Within PBEsol+DMFT, WNiSe₄ in P2/c is found to have a Sommerfeld coefficient γ of 10.908 mJ/(mol K²).

Al₂CuCo in Cmme was studied in PBEsol+DMFT, where its Sommerfeld coefficient γ equals 1.228 mJ/(mol K²).

the CuCo (11-20) surface in R-3m (film 3.7 angstroms in thickness) was studied in PBEsol+DMFT, where its Sommerfeld coefficient γ equals 68.32 mJ/(mol K²).

Within PBEsol+DMFT, Mo₂Hf₂C₃N in Pmmm is found to have a Sommerfeld coefficient γ of 10.752 mJ/(mol K²).

Within PBEsol+DMFT, Hf2ZrTiN4 in Cmmm is found to have a Sommerfeld coefficient γ of 7.224 mJ/(mol K²).

Co₃CaB₂ in P6/mmm was studied in PBEsol+DMFT, where its Sommerfeld coefficient γ equals 7.008 mJ/(mol K²).

the CuPt₂Co₂ (110) surface in Imm2 (film 4.3 angstroms in thickness) was studied in PBEsol+DMFT, where its Sommerfeld coefficient γ equals 149.15 mJ/(mol K²).

VSnS2Se2 in P-3m1 (-1% biaxial strain in the (0001) plane) was studied in PBEsol+DMFT, where its Sommerfeld coefficient γ equals 23.352 mJ/(mol K²).

Within PBEsol+DMFT, Zr3V2C3N2 in I4/mmm is found to have a Sommerfeld coefficient γ of 16.14 mJ/(mol K²).

Within PBEsol+DMFT, PtZnTiMg in F-43m is found to have a Sommerfeld coefficient γ of 6.968 mJ/(mol K²).

Within PBEsol+DMFT, PdIrLa₂ in Fm-3m is found to have a Sommerfeld coefficient γ of 6.372 mJ/(mol K²).

Within PBEsol+DMFT, ZnNiSi in Pmmm is found to have a Sommerfeld coefficient γ of 2.934 mJ/(mol K²).

Within PBEsol+DMFT, SnRh₃ in P6₃/mmc is found to have a Sommerfeld coefficient γ of 9.448 mJ/(mol K²).

VWSi₃C₅ in P3m1 was studied in PBEsol+DMFT, where its Sommerfeld coefficient γ equals 6.61 mJ/(mol K²).

Pt₃PdCo₄ in Cm was studied in PBEsol+DMFT, where its Sommerfeld coefficient γ equals 148.88 mJ/(mol K²).

Within PBEsol+DMFT, Mo2RhPt in Cmmm (+2.25% shear strain between [100] and [010]) is found to have a Sommerfeld coefficient γ of 8.484 mJ/(mol K²).